compound	symmetry	method	remark	result
ErGa3	Pm-3m	DFT-PBE	4f moments left out	total spin moment 0.00 μB/formula unit
F<sub>6</sub>NpRb<sub>2</sub>	P-31m, trigonal	r²SCAN+U	-	net moment 3.00 μB/formula unit
InP<sub>5</sub>Zn<sub>4</sub>	Pm, monoclinic	r²SCAN+rVV10	-	total magnetic moment 0.00 μB per formula unit
MgTaFe4	F-43m	DFT-r2SCAN	-	total magnetic moment per formula unit 7.1 μB
Ni<sub>2</sub>Ti	I4/mmm, tetragonal	DFT-r2SCAN	-	magnetic moment 0.00 μB per formula unit
Cu<sub>2</sub>Te<sub>3</sub>	C2/m, monoclinic	rev-vdW-DF2	-	net moment 0.00 μB/formula unit
EuZrSiO5	C2/c	r²SCAN+rVV10	the magnetic order is undecided	total spin moment 7.00 μB per formula unit
BaLiMn<sub>3</sub>N<sub>3</sub>	P4/nmm, tetragonal	DFT-r2SCAN	-	magnetic moment 0.00 μB per formula unit
Sr5Ti7O19	Pmma	r²SCAN+U	-	magnetic moment per formula unit 0.00 μB
Co<sub>2</sub>PtRh	P2/m, monoclinic	DFT-r2SCAN	-	net magnetic moment 5.4 μB/formula unit
Cr<sub>2</sub>O<sub>3</sub> (chromium sesquioxide)	Immm, orthorhombic	TPSS	not the ground state	net moment 6.0 μB/formula unit
AgBaF<sub>6</sub>Hg	P1, triclinic	DFT-r2SCAN	-	magnetic moment 1.00 μB/formula unit